At the PBE+D3(BJ) level, TaW2MoS8 (Pmm2, no. 25) shows a cell volume V (Z = 1) of 211.8 Å³. At the r2SCAN level, Na2Cu2ZrSe4 (C2/m, no. 12) shows a conventional cell volume of 377.0 Å³ and a number of formula units Z of 2.